Calculated properties

Compound, Symmetry, Theory, Magnetic hardness parameter, Bound on the energy product [kJ/m³], Spin magnetisation [T]
Rh2Pd2Pt3, C2/m, r²SCAN+SOC, 2.70, 33, 0.41